Calculated properties

Compound	Space group	Case	Functional	Remark	Result
Y2Cu2SnSi	P-6m2	-	r²SCAN	-	theoretical band gap with spin-orbit coupling 0.00 eV
zinc-blende InP	F-43m	Cd on In's site next to P on In's site	HSE06	shallow levels aren't counted	highest stable charge 1 e; lowest stable charge -1 e
P₂Te₂O₉	Cc, #9	-	r2SCAN with the gap of HSE06, with independent particles	-	film's extinction coefficient k at 532 nm 0.00; film's refractive index n at 532 nm 1.93
Sr3YCoO6	R-3c	-	r2SCAN+U	-	energy above hull 0.0 meV/atom; density 5.58 g/cm³
Ca₂Pt₃Al intermetallic	R3̄m, #166	-	r²SCAN	-	width of hyperbolic range 0.00 eV; mean interband ε2 from 800 to 2500 nm 44
La₄Au₂Zn₅Ag intermetallic	Fmm2, #42	-	PBEsol	-	formation energy -0.48 eV per atom
strontium calcium phosphide (Sr₂Ca₃P₄)	P2₁/c, #14	conduction-band electrons	HSE06 with spin–orbit coupling	-	Seebeck coefficient at 900 K (doping 1e+18 per cm³) -772 μV/K; Seebeck coefficient at 900 K (doping 1e+19 per cm³) -577 μV/K; Seebeck coefficient at 900 K (doping 1e+20 per cm³) -378 μV/K; Seebeck coefficient at 900 K (doping 1e+21 per cm³) -174 μV/K
Ni2Cu13	P-1	-	r²SCAN	-	density of states within about 0.4 eV of the Fermi level 0.400 states/eV per atom